Computed values

| compound | space group | method | conventional cell volume (24 atoms) [Å³] |
|---|---|---|---|
| Tl3DyY2Se6 | C2/m | r²SCAN+rVV10 | 684.0 |